crystal & symmetry & functional & result \\
\hline
Al3Au4Ca & P4/mmm, no. 123 & PET-MAD-S 1.6 (machine-learned potential) & unit cell volume (8 atoms) 142.8 Å³ \\
CdNiPr4 & F-43m, no. 216 & PBE & unit cell volume (Z = 16) 2773 Å³ \\